When Fm-3m YSe(100) on P63/mmc Al5C3N(0001) is calculated with r²SCAN+rVV10, the shortest film–substrate distance is 2.83 Å and the interface dipole is 0.137 eV.